First-principles data

Q: What does DFT (r2SCAN) give for rhombohedral La2CF (R-3m)?
A: The wavelength (dip in reflectance) is 660 nm and the reflectance (dip in reflectance) is 20 %.

Q: What does DFT (r2SCAN) give for MgIr2Ge (Fm-3m)?
A: The wavelength (dip in reflectance) is 480 nm and the reflectance (dip in reflectance) is 46 %.

Q: What does DFT (r2SCAN) give for rhombohedral Al7CuZr4 (R-3m)?
A: The density is 4.96 g/cm³, the energy above competing phases is -17 meV/atom, the cohesive energy is 4.92 eV/atom and the states at Fermi level is 0.45 per eV per atom.

Task: estimate the r²SCAN with HSE06 band edges result for Ti on Nb's site in Mg3Nb2O8 (Cmce).
Answer: emission width at 300 K (electron capture at charge 0) 0.69 eV

Task: estimate the r²SCAN with spin–orbit coupling result for Mn2FeAuN (P4/mmm).
Answer: spin magnetisation 1.83 T

Task: estimate the DFT (r2SCAN) result for BaAuGa2Sn (Imm2).
Answer: nearest neighbours (Au–Ga) 2.58 Å, nearest neighbours (Au–Sn) 2.77 Å and nearest neighbours (Ba–Ga) 3.51 Å

Task: estimate the a fit to the RPA's screening (on r²SCAN's bands) result for cubic AgCs (Fm-3m).
Answer: inverse range of the screening 0.95 Å⁻¹

Task: estimate the DFT (r2SCAN) result for trigonal Cu3Ru2 (P-3m1).
Answer: density 10.41 g/cm³, energy above competing phases 40 meV/atom, cohesive energy 4.81 eV/atom and states at Fermi level 0.48 per eV per atom

Task: estimate the hybrid DFT (HSE06) result for tetragonal InWTi2 (P4/mmm).
Answer: volume 17 Å³/atom

Q: What does r²SCAN+rVV10 and r²SCAN give for triclinic SnSb2Se5 (P1)?
A: The strongest Raman line is 175 cm-1, the strongest Raman line percent of area is 14, the strongest Raman line efficiency is 4200 ×10⁻⁹ per cm per sr, the total Raman efficiency is 30000 ×10⁻⁹ per cm per sr and the mean electronic permittivity is 6.94.

Task: estimate the r²SCAN shifted to the HSE06 gap result for rhombohedral TcSr3Na3O8 (R-3m).
Answer: theoretical onset above band gap 0.02 eV, onset of direct absorption at 10 per μm 2.00 eV, direct absorption at 589 nm 17 per μm and efficiency of an ideal solar cell 0.5 μm thick by direct absorption 23.7 %

Q: What does DFT (r2SCAN) give for orthorhombic NiTiSi?
A: The colour CIELAB (L*) is 78, the colour CIELAB (a*) is -1, the colour CIELAB (b*) is 2 and the colour CIELAB (C*) is 2.